amorphous W68Ti17Al15 / r²SCAN (remark: a learned potential made the glass; some cells are partly ordered; this method failed its lab check) / total thermal conductivity (100 K) 1.89 W/(m K) / total thermal conductivity (150 K) 2.68 W/(m K) / total thermal conductivity (200 K) 3.46 W/(m K) / total thermal conductivity (250 K) 4.23 W/(m K) / total thermal conductivity (400 K) 6.53 W/(m K) / total thermal conductivity (500 K) 8.08 W/(m K)
amorphous Mo0.54B0.4W0.06 / r²SCAN (remark: a learned potential made the glass; this method failed its lab check) / total thermal conductivity (600 K) 10.4 W/(m K)
amorphous W0.5B0.38Nb0.12 / r²SCAN (remark: a learned potential made the glass; this method failed its lab check) / total thermal conductivity (600 K) 9.23 W/(m K)